DFT results

Li4CrRhO6 (space group P1); r2SCAN+U shifted to the HSE06 gap; static refractive index n(0): 2.47; high-frequency dielectric constant ε∞: 6.09; 589 nm refractive index: 3.05; static electronic birefringence: 0.448; Δn at 589 nm: 0.993; absorption threshold for vertical transitions at α = 1 μm⁻¹: 1.86 eV
KNaSeO3 (space group P-3m1); r2SCAN shifted to the HSE06 gap; static refractive index n(0): 1.68; high-frequency dielectric constant ε∞: 2.83; 589 nm refractive index: 1.71; static electronic birefringence: 0.120; Δn at 589 nm: 0.130; constringence: 41
Li2TlCeBr6 (space group R3); r2SCAN+U shifted to the HSE06 gap; static refractive index n(0): 1.79; high-frequency dielectric constant ε∞: 3.22; 589 nm refractive index: 1.82; static electronic birefringence: 0.022; Δn at 589 nm: 0.023; constringence: 39
Fr2RbAgF6 (space group Fm-3m); r2SCAN shifted to the HSE06 gap; static refractive index n(0): 1.65; high-frequency dielectric constant ε∞: 2.73; 589 nm refractive index: 1.70; constringence: 13; absorption threshold for vertical transitions at α = 1 μm⁻¹: 3.10 eV; calculated absorption onset relative to the band gap: 0.00 eV
Na3Bi2NpTe6 (space group C2/m); r2SCAN+rVV10 shifted to the HSE06 gap; static refractive index n(0): 3.05; high-frequency dielectric constant ε∞: 9.27; 589 nm refractive index: 3.53; static electronic birefringence: 0.223; Δn at 589 nm: 0.388; absorption threshold for vertical transitions at α = 1 μm⁻¹: 2.46 eV
NpGeI6 (space group C2/m); r2SCAN+rVV10 shifted to the HSE06 gap; static refractive index n(0): 2.48; high-frequency dielectric constant ε∞: 6.17; 589 nm refractive index: 2.86; static electronic birefringence: 0.262; Δn at 589 nm: 0.375; absorption threshold for vertical transitions at α = 1 μm⁻¹: 1.58 eV
Ca2NiSbO6 (space group P-1); r2SCAN+U shifted to the HSE06 gap; static refractive index n(0): 2.32; high-frequency dielectric constant ε∞: 5.40; 589 nm refractive index: 2.87; static electronic birefringence: 0.329; Δn at 589 nm: 0.503; absorption threshold for vertical transitions at α = 1 μm⁻¹: 1.98 eV
LiAcOTe (space group P4/nmm); r2SCAN shifted to the HSE06 gap with spin–orbit coupling; static refractive index n(0): 2.33; high-frequency dielectric constant ε∞: 5.41; 589 nm refractive index: 2.45; static electronic birefringence: 0.053; Δn at 589 nm: 0.070; constringence: 14